Calculated properties

formula	space group	method	resistivity times mean free path along worst axis [×10⁻¹⁶ Ω m²]
Mg2Ni3Ga2	R-3m, no. 166	r2SCAN	13.4
Ru2AuAl3	Cmmm, no. 65	r2SCAN	25.5